At the BEEF-vdW level, tetragonal CrPt$_{4}$RhP (P4/mmm) (remark: another spin order may be lower) shows a magnetic moment of 2.64 μB/formula unit. According to DFT-PBE, orthorhombic MnFe$_{2}$ (Fmmm) (remark: another spin order may be lower) has a magnetic moment of 4.98 μB/formula unit. At the DFT-r2SCAN level, rhombohedral LuZnFeO$_{4}$ (R3m) (remark: other calculations of this phase find no net moment) shows a total magnetic moment per formula unit of 4.87 μB. At the DFT-r2SCAN level, trigonal CaBiPuO$_{6}$ (P-31c) shows a M$_{tot}$ per f.u. of 1.00 Bohr magnetons. According to DFT (LDA), tetragonal Fe$_{6}$SnGe (P4/mmm) has a total magnetic moment per formula unit of 12.17 μB. According to DFT-PBE, orthorhombic Sr$_{2}$Pb (Pnma) has a magnetic moment per formula unit of 0.00 μB. According to DFT-r2SCAN, tetragonal Ca$_{2}$NiO$_{3}$F (P4/nmm) (remark: another spin order may be lower) has a M$_{tot}$ of 1.00 μB per formula unit. According to DFT-r2SCAN, Ba3FeO5 (Pnma) has a magnetic moment of 0.00 μB/formula unit.